Task: estimate the r²SCAN and r²SCAN+rVV10 result for CuAlSnSe4 (I-4).
Answer: highest linear electro-optical (Pockels) coefficient 6.59 pm/V, largest product of the cubed refractive index and the Pockels coefficient 157 pm/V and max. EO figure of merit n³r/εr (εr parallel to the field) 15.2 pm/V

Task: estimate the DFT-r2SCAN result for Na₂In₂SiS₆ (Cc).
Answer: highest linear electro-optical (Pockels) coefficient 1.96 pm/V, largest product of the cubed refractive index and the Pockels coefficient 16.8 pm/V and max. EO figure of merit n³r/εr (εr parallel to the field) 2.13 pm/V

Q: What does DFT-r2SCAN give for Li2Ga2GeS6 (Fdd2)?
A: The highest linear electro-optical (Pockels) coefficient is 2.35 pm/V, the largest product of the cubed refractive index and the Pockels coefficient is 23.1 pm/V and the max. EO figure of merit n³r/εr (εr parallel to the field) is 2.50 pm/V.

Task: estimate the r²SCAN and r²SCAN+rVV10 result for Ba₂MgAsP (Cmc2₁).
Answer: highest linear electro-optical (Pockels) coefficient 3.75 pm/V, largest product of the cubed refractive index and the Pockels coefficient 84.9 pm/V and max. EO figure of merit n³r/εr (εr parallel to the field) 5.51 pm/V

Q: What does DFT-r2SCAN give for Ag₃P₁₁ (Cm)?
A: The highest linear electro-optical (Pockels) coefficient is 1.53 pm/V, the largest product of the cubed refractive index and the Pockels coefficient is 51.4 pm/V and the max. EO figure of merit n³r/εr (εr parallel to the field) is 4.64 pm/V.

Task: estimate the r²SCAN and r²SCAN+rVV10 result for DyAl₃Cl₁₂ (P3₁12).
Answer: highest linear electro-optical (Pockels) coefficient 0.37 pm/V, largest product of the cubed refractive index and the Pockels coefficient 1.46 pm/V and max. EO figure of merit n³r/εr (εr parallel to the field) 0.37 pm/V

Task: estimate the DFT-r2SCAN result for lithium disilicate (Ccc2).
Answer: highest linear electro-optical (Pockels) coefficient 0.83 pm/V, largest product of the cubed refractive index and the Pockels coefficient 3.15 pm/V and max. EO figure of merit n³r/εr (εr parallel to the field) 0.59 pm/V

Task: estimate the DFT-r2SCAN result for InGa₂N₃ (Cmc2₁).
Answer: highest linear electro-optical (Pockels) coefficient 1.29 pm/V, largest product of the cubed refractive index and the Pockels coefficient 20.1 pm/V and max. EO figure of merit n³r/εr (εr parallel to the field) 1.67 pm/V

Q: What does DFT-r2SCAN give for LiGaRh4O8 (F-43m)?
A: The highest linear electro-optical (Pockels) coefficient is 0.92 pm/V, the largest product of the cubed refractive index and the Pockels coefficient is 15.4 pm/V, the max. EO figure of merit n³r/εr (εr parallel to the field) is 1.54 pm/V and the n is 2.561.

Q: What does r²SCAN and r²SCAN+rVV10 give for W₃MoSe₄S₄ (P6̄m2)?
A: The highest linear electro-optical (Pockels) coefficient is 0.31 pm/V, the largest product of the cubed refractive index and the Pockels coefficient is 16.7 pm/V and the max. EO figure of merit n³r/εr (εr parallel to the field) is 1.17 pm/V.

Task: estimate the DFT-r2SCAN result for Zn4SeS3 (R3m).
Answer: highest linear electro-optical (Pockels) coefficient 2.25 pm/V, largest product of the cubed refractive index and the Pockels coefficient 30.2 pm/V and max. EO figure of merit n³r/εr (εr parallel to the field) 3.45 pm/V

Q: What does DFT-r2SCAN give for BaP₁₀ (Cmc2₁)?
A: The highest linear electro-optical (Pockels) coefficient is 1.23 pm/V, the largest product of the cubed refractive index and the Pockels coefficient is 37.1 pm/V and the max. EO figure of merit n³r/εr (εr parallel to the field) is 2.75 pm/V.

Q: What does DFT-r2SCAN give for YMgCuP₂ (P3m1)?
A: The highest linear electro-optical (Pockels) coefficient is 2.81 pm/V, the largest product of the cubed refractive index and the Pockels coefficient is 118 pm/V and the max. EO figure of merit n³r/εr (εr parallel to the field) is 5.02 pm/V.

Q: What does DFT-r2SCAN give for BaAg₂SiSeS₃ (P1)?
A: The highest linear electro-optical (Pockels) coefficient is 5.26 pm/V, the largest product of the cubed refractive index and the Pockels coefficient is 72.4 pm/V and the max. EO figure of merit n³r/εr (εr parallel to the field) is 5.69 pm/V.

Task: estimate the r²SCAN and r²SCAN+rVV10 result for KPrSiS₄ (P2₁).
Answer: highest linear electro-optical (Pockels) coefficient 1.97 pm/V, largest product of the cubed refractive index and the Pockels coefficient 18.3 pm/V and max. EO figure of merit n³r/εr (εr parallel to the field) 1.50 pm/V

Task: estimate the DFT-r2SCAN result for Ca₂Ga₂SiO₆(OH)₂ (I4̄2m).
Answer: highest linear electro-optical (Pockels) coefficient 1.12 pm/V, largest product of the cubed refractive index and the Pockels coefficient 5.47 pm/V and max. EO figure of merit n³r/εr (εr parallel to the field) 0.72 pm/V

Q: What does DFT-r2SCAN give for NaY₃SiS₇ (P6₃)?
A: The highest linear electro-optical (Pockels) coefficient is 2.03 pm/V, the largest product of the cubed refractive index and the Pockels coefficient is 31.5 pm/V and the max. EO figure of merit n³r/εr (εr parallel to the field) is 1.70 pm/V.

Q: What does DFT-r2SCAN give for cubic hafnium(IV) nitride?
A: The highest linear electro-optical (Pockels) coefficient is 1.05 pm/V, the largest product of the cubed refractive index and the Pockels coefficient is 33.6 pm/V, the max. EO figure of merit n³r/εr (εr parallel to the field) is 0.82 pm/V and the n is 3.177.

Task: estimate the DFT-r2SCAN result for Mg4CdS5 (P3m1).
Answer: highest linear electro-optical (Pockels) coefficient 0.88 pm/V, largest product of the cubed refractive index and the Pockels coefficient 7.28 pm/V and max. EO figure of merit n³r/εr (εr parallel to the field) 1.02 pm/V

Q: What does r²SCAN and r²SCAN+rVV10 give for ZnGaAlTeSe₃ (P1)?
A: The highest linear electro-optical (Pockels) coefficient is 4.40 pm/V, the largest product of the cubed refractive index and the Pockels coefficient is 76.8 pm/V and the max. EO figure of merit n³r/εr (εr parallel to the field) is 7.98 pm/V.

Q: What does DFT-r2SCAN give for half-Heusler TmNiSb?
A: The highest linear electro-optical (Pockels) coefficient is 2.58 pm/V, the largest product of the cubed refractive index and the Pockels coefficient is 173 pm/V, the max. EO figure of merit n³r/εr (εr parallel to the field) is 8.89 pm/V and the n is 4.064.

Task: estimate the DFT-r2SCAN result for Mg₂Si₂AsP₃ (C2).
Answer: highest linear electro-optical (Pockels) coefficient 2.93 pm/V, largest product of the cubed refractive index and the Pockels coefficient 66.1 pm/V and max. EO figure of merit n³r/εr (εr parallel to the field) 6.41 pm/V

Task: estimate the DFT-r2SCAN result for WO₂(SeO₃) (Cc).
Answer: highest linear electro-optical (Pockels) coefficient 61.0 pm/V, largest product of the cubed refractive index and the Pockels coefficient 698 pm/V and max. EO figure of merit n³r/εr (εr parallel to the field) 18.1 pm/V

Q: What does r²SCAN and r²SCAN+rVV10 give for MgGaAlSe₄ (I4̄)?
A: The highest linear electro-optical (Pockels) coefficient is 2.92 pm/V, the largest product of the cubed refractive index and the Pockels coefficient is 37.4 pm/V and the max. EO figure of merit n³r/εr (εr parallel to the field) is 4.64 pm/V.